Calculated properties

When CCo3Pd in Pm-3m is calculated with PBEsol (remark: another spin order may be lower), the total magnetic moment is 3.35 μB per formula unit.